Simulation summary

[r²SCAN] orthorhombic arsenic(V) oxide, germanium-on-arsenic substitution: room-temperature linewidth of the acceptor emission band = 0.73 eV